* GaCaGe (P6<sub>3</sub>/mmc, no. 194): r²SCAN Re ε<sub>r</sub> at 633 nm wavelength 12, imaginary permittivity ε″ at 633 nm 20
* La2InF2 (I4/mmm): r²SCAN Re ε<sub>r</sub> at 633 nm wavelength 6.0, imaginary permittivity ε″ at 633 nm 7.7
* HfCuGe2 (P4/nmm): r²SCAN Re ε<sub>r</sub> at 633 nm wavelength 3.3, imaginary permittivity ε″ at 633 nm 22
* Mn6RhPt (P4/mmm): r²SCAN Re ε<sub>r</sub> at 633 nm wavelength -1.3, imaginary permittivity ε″ at 633 nm 31
* IrNi<sub>2</sub>MgB (P4/mmm, no. 123): r²SCAN Re ε<sub>r</sub> at 633 nm wavelength -4.1, imaginary permittivity ε″ at 633 nm 21
* Ti<sub>6</sub>CN<sub>3</sub> (P2<sub>1</sub>/m, no. 11): r²SCAN Re ε<sub>r</sub> at 633 nm wavelength 1.5, imaginary permittivity ε″ at 633 nm 20
* Ag<sub>3</sub>IrY<sub>4</sub> (R-3m, no. 166): r²SCAN Re ε<sub>r</sub> at 633 nm wavelength -3.2, imaginary permittivity ε″ at 633 nm 8.3
* AgCuLa<sub>4</sub> (P4/mmm, no. 123): r²SCAN Re ε<sub>r</sub> at 633 nm wavelength -8.7, imaginary permittivity ε″ at 633 nm 20
* Ba3Pt3Zn (Cmcm): r²SCAN Re ε<sub>r</sub> at 633 nm wavelength 1.7, imaginary permittivity ε″ at 633 nm 11
* Co8Cu (I4/mmm): r²SCAN Re ε<sub>r</sub> at 633 nm wavelength -9.9, imaginary permittivity ε″ at 633 nm 19
* In<sub>4</sub>Y<sub>3</sub> (R-3, no. 148): r²SCAN Re ε<sub>r</sub> at 633 nm wavelength -3.6, imaginary permittivity ε″ at 633 nm 21
* ordered In<sub>0.25</sub>Ga<sub>0.5</sub>Al<sub>0.25</sub> (Pmmm, no. 47): r²SCAN Re ε<sub>r</sub> at 633 nm wavelength -46, imaginary permittivity ε″ at 633 nm 21
* Ca4LaS5 (I4/mmm): r²SCAN Re ε<sub>r</sub> at 633 nm wavelength 3.2, imaginary permittivity ε″ at 633 nm 0.78
* AlGa<sub>2</sub>RuSc<sub>3</sub>Ge<sub>2</sub> (Amm2, no. 38): r²SCAN Re ε<sub>r</sub> at 633 nm wavelength 12, imaginary permittivity ε″ at 633 nm 20
* AlPtPdNb (P4mm, no. 99): r²SCAN Re ε<sub>r</sub> at 633 nm wavelength -4.2, imaginary permittivity ε″ at 633 nm 16
* ZnRh<sub>3</sub> (C2/m, no. 12): r²SCAN Re ε<sub>r</sub> at 633 nm wavelength -16, imaginary permittivity ε″ at 633 nm 29